{"compound": "CsK2RhCl6", "space_group": "R-3", "system": "at 6 GPa", "method": "DFT-PBEsol", "computed smallest direct gap [eV]": 1.820}
{"compound": "tetragonal LaVO4", "space_group": "I41/amd", "method": "DD-r²SCANH", "computed smallest direct gap [eV]": 5.622}
{"compound": "monoclinic C20H12N4S4", "space_group": "C2/c, No. 15", "method": "r²SCAN+D3(BJ)", "computed smallest direct gap [eV]": 1.345}
{"compound": "SrZrSe3", "space_group": "Pnma", "system": "(010) surface, 7.9 Å film", "method": "HISS", "computed smallest direct gap [eV]": 2.477}
{"compound": "RhAsTe", "space_group": "P213", "system": "(001) surface, 12.3 Å film", "method": "DFT-HSE06", "computed smallest direct gap [eV]": 0.627}
{"compound": "rhombohedral K3TeO3F3", "space_group": "R3, No. 146", "system": "ε_biax = +3% in the (0001) plane, all other strains zero", "method": "DFT-HSE06", "computed smallest direct gap [eV]": 4.567, "average in-plane stress (tensile positive) [GPa]": 2.350}
{"compound": "monoclinic SbTeCl", "space_group": "C2/m, No. 12", "system": "fixed SbSeCl cell", "method": "r²SCAN-L", "computed smallest direct gap [eV]": 1.015}
{"compound": "AgAuZnSiS4", "space_group": "I-4", "system": "+2% biaxial strain in the (001) plane", "method": "GLLB-SC", "computed smallest direct gap [eV]": 1.826}